DFT results

- L1₁-ordered PtCu, +1.6% equibiaxial strain in (10-10): PET-OMAD-S (machine-learned potential) volume 13.6 Å³/atom
- In4AlAs5 (R3m): DFT (r2SCAN) volume 27.3 Å³/atom